DFT-PBEsol gives Ti₂W (I4/mmm) a conventional cell volume of 96.34 Å³, a number of formula units Z of 2 and a volume per atom of 16.06 Å³.
PBE+D3(BJ) predicts that NbReS₂Se₂ (P3m1) has a conventional cell volume (Z = 1) of 113.8 Å³.
HISS predicts that CdPb₄Se₃Te₂ (Cm) has a conventional cell volume (20 atoms) of 595.7 Å³ and a volume per atom of 29.78 Å³.
DFT-PBEsol gives Pb₂TiSnO₆ (P4mm) a conventional cell volume (Z = 1) of 130.2 Å³.
PET-OMAD-S (machine-learned potential) gives Al₃PNSb (P3m1) a conventional cell volume of 228.2 Å³ and a number of formula units Z of 2.
SOGGA gives Nb₄Rh₄SbAs₃ (P-43m) a conventional cell volume of 211.7 Å³ and a number of formula units Z of 1.
DFT-r2SCAN predicts that Mn3Zn2Ge5 (Cmcm) has a conventional cell volume of 2763 Å³, a number of atoms in the cell of 160 and a volume per atom of 17.27 Å³.
r2SCAN+U predicts that Mg2FeWO6 (P1) has a conventional cell volume (Z = 2) of 212.8 Å³ and a volume per atom of 10.64 Å³.
rMS-RPBEl gives CaMg₂CdTeSe₃ (Immm) a conventional cell volume of 400.6 Å³ and a number of atoms in the cell of 16.
SevenNet-l3i5 (machine-learned potential) predicts that YSe (F-43m) has a conventional cell volume of 266.6 Å³ and a number of atoms in the cell of 8.
DFT-PBEsol gives BaIrRhB2 (I-4m2) a conventional cell volume of 171.2 Å³ and a number of formula units Z of 2.
DFT-r2SCAN predicts that Sr2Pd3As3 (Immm) has a conventional cell volume of 676.2 Å³, a number of formula units Z of 4 and a volume per atom of 21.13 Å³.